When TiW in #65 is calculated with RPA@r2SCAN, the energy relative to the Fd-3m ordering is 32.56 meV per atom.